Calculated properties

Ca2LaAgTe4 (P2/m) | r²SCAN+rVV10 | stiffness coefficient c$_{44}$ 27.1 GPa | stiffness coefficient c$_{55}$ 26.8 GPa | stiffness coefficient c$_{66}$ 18.2 GPa | stiffness coefficient c$_{15}$ -8.4 GPa | stiffness coefficient c$_{25}$ 6.0 GPa | stiffness coefficient c$_{35}$ -1.7 GPa
orthorhombic Li$_{2}$CoO$_{2}$ (Ibca) | r²SCAN+U | density ρ 3.53 g/cm³ | ΔE vs. competing phases 7 meV atom⁻¹